Computed values

compound; symmetry; system; theory; remark; result
BaGe6Pd12; R-3m; -; r2SCAN; -; "N_5d(EF) of Ba in states/(eV·Ba atom) 0.82; N_4d(EF) of Pd in states/(eV·Pd atom) 0.28; N_4s(EF) of Ge in states/(eV·Ge atom) 0.065; N_4p(EF) of Ge in states/(eV·Ge atom) 0.53"
Ta5S8; P63/mmc; -; r2SCAN; -; "ρλ product along the least favorable axis 73.8 ×10⁻¹⁶ Ω m²; spin polarisation of the current 7 %"
Ga5Rh6Zn; Cmmm; -; r2SCAN; -; "stiffness coefficient c44 95.9 GPa; stiffness coefficient c55 96.5 GPa; stiffness coefficient c66 88.2 GPa"
CdO6TeTi; P312; -; HSE06+BSE; -; "electron–hole binding energy of the lowest direct excitonic state 0.736 eV; energy of the first bright exciton 3.396 eV; n_BSE(589 nm) 2.207"
O14P2Pb3TeZn3; P321; -; r2SCAN; without LO-TO splitting; highest Γ-point phonon frequency 1064 cm⁻¹
Ga2HfTa3; Fmm2; -; r2SCAN; -; "imaginary part of the interband dielectric function averaged over 800–2500 nm 28.6; spectrally averaged (700–1350 nm) volume-normalised absorption of a small nanosphere in water 4.6 μm² per μm³; spectrally averaged (400–700 nm) volume-normalised absorption of a small nanosphere in water 12.7 μm² per μm³"
N7Ru3Ti2Zr2; R3m; (0001) biaxial strain, ε = -0.5%; PET-MAD-S 1.6 (machine-learned potential); -; volume 10.2 Å³ per atom
Ba2Cr2Cu2S5Te; Pm; -; r2SCAN; -; Debye temperature derived from elastic moduli 301.5 K
Sr2PtAu3In4; P-4m2; -; r2SCAN; -; "electric field gradient Vzz at Sr 0.42 ×10²¹ V/m²; EFG asymmetry parameter η at the Sr site 0.69; absolute value of the nuclear quadrupole coupling constant of strontium 3.12 MHz; maximum strontium nuclear quadrupole resonance (NQR) frequency 0.499 MHz"
RbAuBr2Cl; C2/m; -; r2SCAN+rVV10; -; "energy above hull (E_hull) 0.0 meV atom⁻¹; crystal binding energy relative to isolated atoms 2.85 eV per atom; D_calc 5.15 g/cm^3; formation enthalpy with spin-orbit coupling -1.060 eV per atom"
HfRuTa4; P4mm; -; r2SCAN; -; bulk modulus B0 202 GPa
monoclinic germanium arsenide; -; (20-1) facet, As-terminated, with 2 As beneath, from the bulk band edges; HSE06; -; surface electron affinity χ 3.93 eV
AuIn6Sr2; P-3m1; -; r2SCAN; -; "number of electrons in occupied 5d states per Au atom 9.6; centroid of the occupied Au 5d PDOS (EF = 0) -4.76 eV; number of electrons in occupied 5s states per In atom 1.3; centroid of the occupied In 5s PDOS (EF = 0) -5.25 eV; number of electrons in occupied 5p states per In atom 2.2; centroid of the occupied In 5p PDOS (EF = 0) -2.72 eV"
SrCaRh2In4; Amm2; -; r2SCAN; -; ρλ product along the least favorable axis 27.6 ×10⁻¹⁶ Ω m²
Tl2O2ClBr; Pmm2; -; MACE-MPA-0+D3(BJ) (machine-learned potential); -; heat of formation -0.89 eV per atom
MoMnGaC; P-6m2; -; r2SCAN; -; density of states at the Fermi level 0.54 per eV per atom
Cl5InNp; C2/c; -; r2SCAN+U; -; "number of electrons in occupied 3p states per Cl atom 5.3; occupied Cl 3p band center relative to the valence band maximum -2.44 eV"
Na3S8Tb3Zr; R-3m; -; r2SCAN; -; VB1–VB2 splitting 0.00 eV
AgAs4Pd3Sr2; P-4m2; -; r2SCAN; -; "interband part of Im ε(ω) at a photon energy of 3 eV 4.9; interband part of Im ε(ω) at a photon energy of 5 eV 6.7"
ordered Hf0.5Zr0.5O2; Pc; La_{Hf}–La_{Hf} complex, ordered alloy; PBE0; "the host may rearrange around La_Hf–La_Hf(+2); La_Hf–La_Hf can rearrange into a lower defect; the host may rearrange around La_Hf(+1)"; Eb (La_{Hf}^• + La_{Hf}^• -> (La_{Hf}–La_{Hf})^••, positive if bound) 0.41 eV
Sc2Zn; Pnma; -; r2SCAN; -; "volume-normalized absorption cross section of a small nanosphere in water (400–700 nm) 18 μm²/μm³; volume-normalized absorption cross section of a small nanosphere in water (700–1350 nm) 5.0 μm²/μm³"
Ga5RuY; P4/mmm; -; vdW-DF3-opt2; -; heat of formation -0.48 eV per atom
PdTi5; Cmmm; -; HSE06; doubtful: it includes the strain energy of another functional's geometry; heat of formation -0.16 eV per atom
RbCe2Cl6; C2/c; -; r2SCAN+U; -; "energy above hull (E_hull) 0.0 meV atom⁻¹; D_calc 3.08 g/cm^3"